Computed values

- MgS [P3m1]: PBE unit cell volume 369.9 Å³, number of formula units Z 8
- ScNb3Mo2N6 [P-6]: r2SCAN unit cell volume 127.2 Å³, number of formula units Z 1
- wurtzite AlN [P6$_3$mc]: SevenNet-0 (machine-learned potential) unit cell volume 42.48 Å³, number of atoms in the cell 4
- CrAsTe3 [Pmc21]: r²SCAN+rVV10 unit cell volume (20 atoms) 551.4 Å³
- malayaite (CaSnSiO$_5$): BLYP unit cell volume 417.6 Å³, number of formula units Z 4
- Pb$_2$BiI [R$\bar{3}$m]: LDA unit cell volume (hexagonal axes) 413.6 Å³, number of atoms in the cell 12
- cubic CsPbCl$_3$ [Pm$\bar{3}$m]: PET-MAD-S 1.6+D3(BJ) (machine-learned potential) unit cell volume (Z = 1) 179.7 Å³, volume per atom 35.95 Å³
- W5Mo [Cmmm]: AM05 unit cell volume (12 atoms) 184.9 Å³
- Mn$_6$O$_5$F$_7$ [Amm2]: r²SCAN+U unit cell volume 411.1 Å³, number of atoms in the cell 36
- RuNb$_2$O$_5$ [P$\bar{1}$]: r2SCAN unit cell volume (Z = 10) 1115 Å³
- WN [P6$_3$/mmc]: PBEsol unit cell volume 80.15 Å³, number of atoms in the cell 8
- VWN$_2$ [P$\bar{6}$m2]: r2SCAN unit cell volume (12 atoms) 113.2 Å³, volume per atom 9.436 Å³
- CdZnO2 [P3m1]: HSE06 unit cell volume 56.16 Å³, number of formula units Z 1
- Ni$_6$In$_2$C [Fm$\bar{3}$m]: HSEsol unit cell volume 412.0 Å³, number of formula units Z 4
- MoMn$_3$Te$_4$ [P$\bar{4}$3m]: MACE-MPA-0 (machine-learned potential) unit cell volume 220.6 Å³, number of formula units Z 1, volume per atom 27.58 Å³
- GdCoSn$_2$ [Cmmm]: MACE-MPA-0 (machine-learned potential) unit cell volume (Z = 4) 357.6 Å³, volume per atom 22.35 Å³
- OsCuO3 [R-3]: PET-OMat-S (machine-learned potential) (remark: doubtful: it relaxed to a cell whose proportions differ from the given one's by over 8%) unit cell volume (hexagonal axes) 327.8 Å³, number of formula units Z 6, volume per atom 10.93 Å³
- La$_2$TaS$_6$ [P2$_1$/c]: r2SCAN unit cell volume (18 atoms) 421.4 Å³
- Na$_2$AgAuTe$_2$ [P$\bar{6}$m2]: PBEsol unit cell volume 155.3 Å³, number of formula units Z 1, volume per atom 25.88 Å³
- Sn2CGe [P63mc]: HSE06 unit cell volume 174.7 Å³, number of formula units Z 2, volume per atom 21.83 Å³
- Zn$_2$GeO$_4$ [Imma]: rigid-ion Morse (force field) unit cell volume (28 atoms) 286.3 Å³, volume per atom 10.22 Å³
- Tl2SiP2 [Ibam]: r²SCAN+rVV10 unit cell volume (20 atoms) 499.2 Å³
- Rh [R-3m]: HSE06 unit cell volume (hexagonal axes, 9 atoms) 121.8 Å³, volume per atom 13.53 Å³
- Ba3ZnTa2O9 [P-3m1]: r²SCAN+rVV10 unit cell volume 204.0 Å³, number of formula units Z 1
- orthorhombic perovskite CaZrS$_3$: r2SCAN unit cell volume (Z = 4) 445.0 Å³, volume per atom 22.25 Å³
- LaNiZn2Ga [P4/mmm]: r2SCAN unit cell volume (Z = 1) 95.80 Å³
- cementite-type Co$_3$C: MACE-MPA-0 (machine-learned potential) unit cell volume (Z = 4) 142.4 Å³, volume per atom 8.902 Å³
- CsCuS6 [P-1]: r²SCAN-L unit cell volume 832.0 Å³, number of formula units Z 4
- Cu$_3$Al [P4/nmm]: r2SCAN unit cell volume (8 atoms) 98.88 Å³, volume per atom 12.36 Å³
- Ta$_8$MoGa$_2$Ge [Cccm]: r2SCAN unit cell volume 810.7 Å³, number of formula units Z 4
- D022 TaAl3 [I4/mmm]: PBEsol unit cell volume 125.1 Å³, number of atoms in the cell 8, volume per atom 15.64 Å³
- AuAlCl4 [R-3m]: LDA unit cell volume (hexagonal axes) 356.8 Å³, number of atoms in the cell 18